MACE-MPA-0 (machine-learned potential) predicts that hexagonal Co$_{3}$Pd (No. 187) has a unit-cell volume of 48.79 Å³ and a number of atoms in the cell of 4.

r²SCAN predicts that Ti4GeN2 (Cmcm) has a unit-cell volume of 344.7 Å³ and a number of formula units Z of 4.

HSE06 gives Ca4Co (Pm-3m) a unit-cell volume of 170.1 Å³, a number of atoms in the cell of 5 and a volume per atom of 34.03 Å³.

r²SCAN gives orthorhombic RbTaB$_{2}$O$_{6}$ (No. 31) a unit-cell volume (Z = 2) of 279.8 Å³ and a volume per atom of 13.99 Å³.

r2SCAN+D3(BJ) gives ZrSeHBr (R3m) a unit-cell volume (hexagonal axes, Z = 3) of 228.0 Å³ and a volume per atom of 19.00 Å³.

SG4 gives rhombohedral Nb$_{5}$C$_{4}$N (No. 166) a unit-cell volume (hexagonal axes, 30 atoms) of 326.1 Å³.

PBEsol predicts that CuV2Se4 (C2/m) has a unit-cell volume (14 atoms) of 239.8 Å³ and a volume per atom of 17.13 Å³.

OFR2 gives cubic CdCoNiIn (No. 216) (remark: not the ground state) a unit-cell volume (16 atoms) of 235.4 Å³.

r2SCAN+rVV10 predicts that rhombohedral magnesium hexafluoroantimonate (MgSb$_{2}$F$_{12}$) (No. 148) has a unit-cell volume (hexagonal axes) of 575.5 Å³, a number of atoms in the cell of 45 and a volume per atom of 12.79 Å³.

r²SCAN predicts that rhombohedral SrPdCuAl (No. 160) has a unit-cell volume (hexagonal axes) of 262.4 Å³ and a number of atoms in the cell of 12.

PBEsol gives cubic Pb$_{4}$TeS$_{3}$ (No. 221) a unit-cell volume of 226.5 Å³ and a number of formula units Z of 1.

MACE-MPA-0+D3(BJ) (machine-learned potential) gives triclinic In$_{2}$Al$_{5}$GaO$_{12}$ (No. 1) a unit-cell volume of 217.2 Å³, a number of atoms in the cell of 20 and a volume per atom of 10.86 Å³.